Calculated properties

When C2/c Cu6Sn5(110) on R-3m Bi(01-12) is calculated with r2SCAN+rVV10, the smallest cross-interface atomic separation is 2.70 Å.

When Sr₂As₇I [P2₁3, #198] is calculated with DFT-r2SCAN, the volume is 28 A^3/atom.